Calculated properties

With r2SCAN, we obtain for Al2Pt3Sc (P63/mmc) a unit cell volume of 191.4 Å³, a number of formula units Z of 2 and a volume per atom of 15.95 Å³.

With r2SCAN, we obtain for ZrMoN2 (P63/mmc) a cell volume (8 atoms) of 87.20 Å³.

Calculations on Mo5Ta7 (P4/mmm) with r2SCAN yield a unit cell volume of 202.2 Å³ and a number of formula units Z of 1.

With r2SCAN, we obtain for MgO6V2 (P-31m) a cell volume (Z = 1) of 90.90 Å³ and a volume per atom of 10.10 Å³.

With HSE06, we obtain for STeW (F-43m) a volume of the conventional unit cell of 1071 Å³, a number of atoms in the cell of 48 and a volume per atom of 22.31 Å³.

With MACE-MPA-0 (machine-learned potential), we obtain for MgCd2ZnO4 (Pm) a volume of the conventional unit cell of 115.9 Å³, a number of atoms in the cell of 8 and a volume per atom of 14.49 Å³.

Calculations on Cu2HIO (Pnma) with PBEsol yield a unit cell volume of 343.2 Å³ and a number of formula units Z of 4.

With PBE, we obtain for PRbZn (P63/mmc) a unit cell volume of 161.4 Å³, a number of formula units Z of 2 and a volume per atom of 26.90 Å³.

Calculations on CaO5Si2 (Cmcm) with PBEsol yield a unit cell volume of 407.2 Å³ and a number of atoms in the cell of 32.

With PET-OMat-S (machine-learned potential), we obtain for Pt3Te2 (R32) a conventional cell volume (hexagonal axes, Z = 3) of 325.5 Å³ and a volume per atom of 21.70 Å³.

Calculations on AlLiTe2 (I-42d) with SCAN yield a cell volume of 480.3 Å³ and a number of formula units Z of 4.

With PBE+U, we obtain for F3InNi (Pm-3m) a cell volume of 70.60 Å³ and a number of formula units Z of 1.

With PBEsol, we obtain for MAX-phase CGaTi2 a volume of the unit cell (8 atoms) of 106.7 Å³.

With rVV10, we obtain for Hf3PtSe8 (C2/m) a unit cell volume of 603.4 Å³, a number of formula units Z of 2 and a volume per atom of 25.14 Å³.

With PBE+D3(BJ), we obtain for BiSe4V (P-6m2) a unit-cell volume of 137.9 Å³ and a number of atoms in the cell of 6.

With MACE-MPA-0 (machine-learned potential), we obtain for ZrCdIn2 (P4/mmm) a unit cell volume of 88.20 Å³ and a number of formula units Z of 1.